tetragonal AlV2Zn (P4/mmm)
functional: DFT-r2SCAN
magnetic moment: 0.00 μB/atom

orthorhombic Ba2Pt2Zn (Immm)
functional: DFT-r2SCAN
absorption of a small sphere in water (400 to 700 nm): 19 μm²/μm³
absorption of a small sphere in water (700 to 1350 nm): 9.0 μm²/μm³

stack of two OsOCl2 monolayers
functional: r2SCAN+rVV10
remark: this method failed a lab check: normal stiffness
normal stiffness: 52.9 GPa/nm

tetragonal Ca3N2OZn (P4/mmm), electron carriers
functional: r2SCAN+SOC
remark: The undoped crystal's own electrons and holes change the coefficient by 10 μV/K or more up to 10¹⁹ per cm³ at 900 K, and the second set's often at heavier doping and lower temperature too. Those values hang on the gap, and on giving electrons and holes the same relaxation time. r2SCAN usually makes a gap too narrow. HSE06 gives these bands a gap of 1.47 eV
highest power factor over relaxation time (300 K): 12 ×10¹⁰ W/(m K² s)
highest power factor over relaxation time (600 K): 28 ×10¹⁰ W/(m K² s)
highest power factor over relaxation time (900 K): 42 ×10¹⁰ W/(m K² s)